Calculated properties

PbO (plumbous oxide) in P4/nmm, gap: HSE06, wavelength: 248, period: 100, width: 30, height: 225 by r2SCAN with the gap of HSE06, with independent particles -> index of refraction of the film at 248 nm 2.92, 248 nm k value of the film 2.05